## a-Si0.8Ca0.2O0.826N0.649
r2SCAN+rVV10 results
remark: a learned potential made the glass; this method failed its lab check; its conductivities tend to be low
Allen-Feldman thermal conductivity (600 K): 1.22 W/(m K)

## amorphous C42H29Si29 at 2.321 g/cm³
r2SCAN+rVV10 results
remark: a learned potential made the glass; this method failed its lab check; its conductivities tend to be low
Allen-Feldman thermal conductivity (600 K): 1.16 W/(m K)

## a-Ge24Sb19Se44S13
r2SCAN+rVV10 results
remark: a learned potential made the glass; this method failed its lab check; its conductivities tend to be low
Allen-Feldman thermal conductivity (600 K): 0.158 W/(m K)

## amorphous Ti45Hf31W15Ta9 oxide
r2SCAN+rVV10 results
remark: a learned potential made the glass; this method failed its lab check; its conductivities tend to be low
Allen-Feldman thermal conductivity (600 K): 0.959 W/(m K)

## amorphous 17Al2O3-31.6TiO2-29.2ZrO2-22.2HfO2 (mol%)
r2SCAN+rVV10 results
remark: a learned potential made the glass; this method failed its lab check; its conductivities tend to be low
Allen-Feldman thermal conductivity (100 K): 0.434 W/(m K)
Allen-Feldman thermal conductivity (150 K): 0.645 W/(m K)
Allen-Feldman thermal conductivity (200 K): 0.806 W/(m K)
Allen-Feldman thermal conductivity (250 K): 0.926 W/(m K)
Allen-Feldman thermal conductivity (400 K): 1.12 W/(m K)
Allen-Feldman thermal conductivity (500 K): 1.19 W/(m K)

## a-Ge50Sn10Te23S17
r2SCAN+rVV10 results
remark: a learned potential made the glass; this method failed its lab check; its conductivities tend to be low
Allen-Feldman thermal conductivity (100 K): 0.181 W/(m K)
Allen-Feldman thermal conductivity (150 K): 0.194 W/(m K)
Allen-Feldman thermal conductivity (200 K): 0.199 W/(m K)
Allen-Feldman thermal conductivity (250 K): 0.202 W/(m K)
Allen-Feldman thermal conductivity (400 K): 0.205 W/(m K)
Allen-Feldman thermal conductivity (500 K): 0.206 W/(m K)

## amorphous 72TiO2-28SiO2 (mol%)
r2SCAN+rVV10 results
remark: a learned potential made the glass; this method failed its lab check; its conductivities tend to be low
Allen-Feldman thermal conductivity (100 K): 0.477 W/(m K)
Allen-Feldman thermal conductivity (150 K): 0.686 W/(m K)
Allen-Feldman thermal conductivity (200 K): 0.839 W/(m K)
Allen-Feldman thermal conductivity (250 K): 0.951 W/(m K)
Allen-Feldman thermal conductivity (400 K): 1.14 W/(m K)
Allen-Feldman thermal conductivity (500 K): 1.21 W/(m K)

## amorphous 62.9HfO2-14.3Al2O3-14.9SiO2-8TiO2 (mol%)
r2SCAN+rVV10 results
remark: a learned potential made the glass; this method failed its lab check; its conductivities tend to be low
Allen-Feldman thermal conductivity (100 K): 0.362 W/(m K)
Allen-Feldman thermal conductivity (150 K): 0.521 W/(m K)
Allen-Feldman thermal conductivity (200 K): 0.645 W/(m K)
Allen-Feldman thermal conductivity (250 K): 0.739 W/(m K)
Allen-Feldman thermal conductivity (400 K): 0.899 W/(m K)
Allen-Feldman thermal conductivity (500 K): 0.951 W/(m K)

## a-Ge39Se40Te21
r2SCAN+rVV10 results
remark: a learned potential made the glass; this method failed its lab check; its conductivities tend to be low
Allen-Feldman thermal conductivity (100 K): 0.136 W/(m K)
Allen-Feldman thermal conductivity (150 K): 0.144 W/(m K)
Allen-Feldman thermal conductivity (200 K): 0.147 W/(m K)
Allen-Feldman thermal conductivity (250 K): 0.149 W/(m K)
Allen-Feldman thermal conductivity (400 K): 0.151 W/(m K)
Allen-Feldman thermal conductivity (500 K): 0.151 W/(m K)

## amorphous 84.4SnO2-9.8Ga2O3-5.8In2O3 (mol%)
r2SCAN+rVV10 results
remark: a learned potential made the glass; this method failed its lab check; its conductivities tend to be low
Allen-Feldman thermal conductivity (100 K): 0.420 W/(m K)
Allen-Feldman thermal conductivity (150 K): 0.562 W/(m K)
Allen-Feldman thermal conductivity (200 K): 0.663 W/(m K)
Allen-Feldman thermal conductivity (250 K): 0.735 W/(m K)
Allen-Feldman thermal conductivity (400 K): 0.849 W/(m K)
Allen-Feldman thermal conductivity (500 K): 0.883 W/(m K)

## a-Hf0.68Si0.32O1.405N0.396
r2SCAN+rVV10 results
remark: a learned potential made the glass; this method failed its lab check; its conductivities tend to be low
Allen-Feldman thermal conductivity (600 K): 0.819 W/(m K)

## a-B5C80H15 (mass density 1.950 g cm⁻³)
r2SCAN+rVV10 results
remark: a learned potential made the glass; this method failed its lab check; its conductivities tend to be low
Allen-Feldman thermal conductivity (100 K): 0.399 W/(m K)
Allen-Feldman thermal conductivity (150 K): 0.688 W/(m K)
Allen-Feldman thermal conductivity (200 K): 0.963 W/(m K)
Allen-Feldman thermal conductivity (250 K): 1.21 W/(m K)
Allen-Feldman thermal conductivity (400 K): 1.72 W/(m K)
Allen-Feldman thermal conductivity (500 K): 1.93 W/(m K)

## a-La0.46Hf0.38Si0.16O1.615N0.103
r2SCAN+rVV10 results
remark: a learned potential made the glass; this method failed its lab check; its conductivities tend to be low
Allen-Feldman thermal conductivity (600 K): 0.777 W/(m K)

## amorphous 80.2Ga2O3-19.8SnO2 (mol%)
r2SCAN+rVV10 results
remark: a learned potential made the glass; this method failed its lab check; its conductivities tend to be low
Allen-Feldman thermal conductivity (600 K): 1.03 W/(m K)

## a-Si40N50H10 (mass density 2.869 g cm⁻³)
r2SCAN+rVV10 results
remark: a learned potential made the glass; this method failed its lab check; its conductivities tend to be low
Allen-Feldman thermal conductivity (100 K): 0.489 W/(m K)
Allen-Feldman thermal conductivity (150 K): 0.801 W/(m K)
Allen-Feldman thermal conductivity (200 K): 1.04 W/(m K)
Allen-Feldman thermal conductivity (250 K): 1.22 W/(m K)
Allen-Feldman thermal conductivity (400 K): 1.54 W/(m K)
Allen-Feldman thermal conductivity (500 K): 1.65 W/(m K)

## a-Si12C78N10 (mass density 2.851 g cm⁻³)
r2SCAN+rVV10 results
remark: a learned potential made the glass; the alloy has partly unmixed; this method failed its lab check; its conductivities tend to be low
Allen-Feldman thermal conductivity (600 K): 2.35 W/(m K)

## a-As45Se38S17
r2SCAN+rVV10 results
remark: a learned potential made the glass; this method failed its lab check; its conductivities tend to be low
Allen-Feldman thermal conductivity (100 K): 0.138 W/(m K)
Allen-Feldman thermal conductivity (150 K): 0.147 W/(m K)
Allen-Feldman thermal conductivity (200 K): 0.151 W/(m K)
Allen-Feldman thermal conductivity (250 K): 0.153 W/(m K)
Allen-Feldman thermal conductivity (400 K): 0.155 W/(m K)
Allen-Feldman thermal conductivity (500 K): 0.156 W/(m K)

## amorphous Si40Al31Ti19B10 oxide
r2SCAN+rVV10 results
remark: a learned potential made the glass; this method failed its lab check; its conductivities tend to be low
Allen-Feldman thermal conductivity (600 K): 1.15 W/(m K)

## amorphous 57.1HfO2-20Y2O3-19.3Ta2O5-3.6La2O3 (mol%)
r2SCAN+rVV10 results
remark: a learned potential made the glass; this method failed its lab check; its conductivities tend to be low
Allen-Feldman thermal conductivity (600 K): 0.946 W/(m K)

## a-Sb25Ge13Se37Te25
r2SCAN+rVV10 results
remark: a learned potential made the glass; this method failed its lab check; its conductivities tend to be low
Allen-Feldman thermal conductivity (600 K): 0.145 W/(m K)

## amorphous 68.4SiO2-23La2O3-8.6Al2O3 (mol%)
r2SCAN+rVV10 results
remark: a learned potential made the glass; this method failed its lab check; its conductivities tend to be low
Allen-Feldman thermal conductivity (100 K): 0.357 W/(m K)
Allen-Feldman thermal conductivity (150 K): 0.476 W/(m K)
Allen-Feldman thermal conductivity (200 K): 0.559 W/(m K)
Allen-Feldman thermal conductivity (250 K): 0.617 W/(m K)
Allen-Feldman thermal conductivity (400 K): 0.719 W/(m K)
Allen-Feldman thermal conductivity (500 K): 0.755 W/(m K)

## amorphous Si58Al42 oxynitride with 55% N
r2SCAN+rVV10 results
remark: a learned potential made the glass; this method failed its lab check; its conductivities tend to be low
Allen-Feldman thermal conductivity (600 K): 1.62 W/(m K)

## amorphous Sn57Ga23Ge20 oxide
r2SCAN+rVV10 results
remark: a learned potential made the glass; this method failed its lab check; its conductivities tend to be low
Allen-Feldman thermal conductivity (100 K): 0.412 W/(m K)
Allen-Feldman thermal conductivity (150 K): 0.552 W/(m K)
Allen-Feldman thermal conductivity (200 K): 0.648 W/(m K)
Allen-Feldman thermal conductivity (250 K): 0.716 W/(m K)
Allen-Feldman thermal conductivity (400 K): 0.825 W/(m K)
Allen-Feldman thermal conductivity (500 K): 0.859 W/(m K)

## a-Hf0.76Si0.17Al0.07O0.786N0.786
r2SCAN+rVV10 results
remark: a learned potential made the glass; this method failed its lab check; its conductivities tend to be low
Allen-Feldman thermal conductivity (100 K): 0.360 W/(m K)
Allen-Feldman thermal conductivity (150 K): 0.495 W/(m K)
Allen-Feldman thermal conductivity (200 K): 0.604 W/(m K)
Allen-Feldman thermal conductivity (250 K): 0.688 W/(m K)
Allen-Feldman thermal conductivity (400 K): 0.831 W/(m K)
Allen-Feldman thermal conductivity (500 K): 0.878 W/(m K)

## a-Ge20Si16Sb7Se57
r2SCAN+rVV10 results
remark: a learned potential made the glass; this method failed its lab check; its conductivities tend to be low
Allen-Feldman thermal conductivity (600 K): 0.163 W/(m K)

## amorphous 74.3TiO2-13.8Nb2O5-6La2O3-6ZrO2 (mol%)
r2SCAN+rVV10 results
remark: a learned potential made the glass; this method failed its lab check; its conductivities tend to be low
Allen-Feldman thermal conductivity (100 K): 0.465 W/(m K)
Allen-Feldman thermal conductivity (150 K): 0.666 W/(m K)
Allen-Feldman thermal conductivity (200 K): 0.812 W/(m K)
Allen-Feldman thermal conductivity (250 K): 0.917 W/(m K)
Allen-Feldman thermal conductivity (400 K): 1.09 W/(m K)
Allen-Feldman thermal conductivity (500 K): 1.14 W/(m K)

## amorphous Sb9Te54Se37
r2SCAN+rVV10 results
remark: a learned potential made the glass; this method failed its lab check; its conductivities tend to be low
Allen-Feldman thermal conductivity (600 K): 0.145 W/(m K)

## amorphous Ga46Zn37W17 oxide
r2SCAN+rVV10 results
remark: a learned potential made the glass; this method failed its lab check; its conductivities tend to be low
Allen-Feldman thermal conductivity (600 K): 0.763 W/(m K)

## amorphous 46.8TiO2-16.9Ta2O5-13Y2O3-23.4ZrO2 (mol%)
r2SCAN+rVV10 results
remark: a learned potential made the glass; this method failed its lab check; its conductivities tend to be low
Allen-Feldman thermal conductivity (100 K): 0.433 W/(m K)
Allen-Feldman thermal conductivity (150 K): 0.619 W/(m K)
Allen-Feldman thermal conductivity (200 K): 0.756 W/(m K)
Allen-Feldman thermal conductivity (250 K): 0.855 W/(m K)
Allen-Feldman thermal conductivity (400 K): 1.02 W/(m K)
Allen-Feldman thermal conductivity (500 K): 1.07 W/(m K)

## amorphous 71.2HfO2-24.1ZrO2-4.7Al2O3 (mol%)
r2SCAN+rVV10 results
remark: a learned potential made the glass; this method failed its lab check; its conductivities tend to be low
Allen-Feldman thermal conductivity (100 K): 0.396 W/(m K)
Allen-Feldman thermal conductivity (150 K): 0.564 W/(m K)
Allen-Feldman thermal conductivity (200 K): 0.693 W/(m K)
Allen-Feldman thermal conductivity (250 K): 0.788 W/(m K)
Allen-Feldman thermal conductivity (400 K): 0.942 W/(m K)
Allen-Feldman thermal conductivity (500 K): 0.990 W/(m K)

## amorphous Si35Al28B20Mg17 oxide
r2SCAN+rVV10 results
remark: a learned potential made the glass; this method failed its lab check; its conductivities tend to be low
Allen-Feldman thermal conductivity (100 K): 0.436 W/(m K)
Allen-Feldman thermal conductivity (150 K): 0.626 W/(m K)
Allen-Feldman thermal conductivity (200 K): 0.759 W/(m K)
Allen-Feldman thermal conductivity (250 K): 0.854 W/(m K)
Allen-Feldman thermal conductivity (400 K): 1.01 W/(m K)
Allen-Feldman thermal conductivity (500 K): 1.07 W/(m K)

## amorphous Ta50Nb35La15 oxide
r2SCAN+rVV10 results
remark: a learned potential made the glass; this method failed its lab check; its conductivities tend to be low
Allen-Feldman thermal conductivity (100 K): 0.345 W/(m K)
Allen-Feldman thermal conductivity (150 K): 0.463 W/(m K)
Allen-Feldman thermal conductivity (200 K): 0.548 W/(m K)
Allen-Feldman thermal conductivity (250 K): 0.610 W/(m K)
Allen-Feldman thermal conductivity (400 K): 0.715 W/(m K)
Allen-Feldman thermal conductivity (500 K): 0.750 W/(m K)